Calculated properties

HSE06 + SOC run on ordered Hg₀.₂Cd₀.₈Se (R3m) finished: Seebeck coefficient S of the undoped material at 600 K = -592 μV K⁻¹, Seebeck coefficient S of the undoped material at 900 K = -410 μV K⁻¹